Q: What does PBE0 give for a complex of sulfur substituting for oxygen and a hafnium vacancy defect (S_O–Vac_Hf) in monoclinic hafnium(IV) oxide [P2_1/c] (remark: S_O–v_Hf(0) can rearrange into a lower defect; S_O–v_Hf can rearrange into a lower defect)?
A: The E(0/2−) - E_VBM is 3.70 eV.